DFT results

amorphous SiO2/HfO2 with an oxide layer of 75% Ti and 25% Nb by DFT (r2SCAN) (remark: a learned potential made the glass) => gate threshold voltage shift -0.107 V, additional thickness 2.70 Å, energy relative to the crystalline oxide, normalised per cation 0.129 eV